Calculated properties

crystal & symmetry & theory & result \\
\hline
Na3Mg(CO3)2Cl & Fd-3 & r2SCAN meta-GGA & Froehlich coupling parameter of the electron polaron 3.34; binding energy of the electron polaron 188 meV; polaron-renormalized electron effective mass 1.2 m_0; Fröhlich coupling constant α for holes 15.2; averaged LO-phonon energy E$_{LO}$ 54 meV \\
C$_6$H$_3$KN$_2$O$_4$ & No. 9 & r2SCAN+rVV10 and r2SCAN & Froehlich coupling parameter of the electron polaron 7.61; averaged LO-phonon energy E$_{LO}$ 59 meV \\
TiNa$_2$O$_3$ & No. 15 & r2SCAN meta-GGA & Froehlich coupling parameter of the electron polaron 4.68; binding energy of the electron polaron 352 meV; Fröhlich coupling constant α for holes 4.45; polaron binding energy E$_p$ (holes) 334 meV; averaged LO-phonon energy E$_{LO}$ 71 meV \\
InYSe$_2$ & No. 166 & r2SCAN+rVV10 and r2SCAN & Froehlich coupling parameter of the electron polaron 2.34; binding energy of the electron polaron 47 meV; Fröhlich coupling constant α for holes 1.11; polaron binding energy E$_p$ (holes) 22 meV; m* (hole polaron) 0.27 m_0; averaged LO-phonon energy E$_{LO}$ 19 meV \\